Simulation summary

compound; space group; functional; result
Se; No. 12; LDA; "unit-cell volume 128.3 Å³; number of atoms in the cell 6"
Cu3Au-type NaPb3; -; r2SCAN; unit-cell volume (4 atoms) 116.6 Å³
Ga3SiCN3; No. 31; r²SCAN+rVV10; "unit-cell volume 176.5 Å³; number of formula units Z 2; volume per atom 11.03 Å³"
Hf6CoS2; P-62m; r2SCAN; unit-cell volume (9 atoms) 158.4 Å³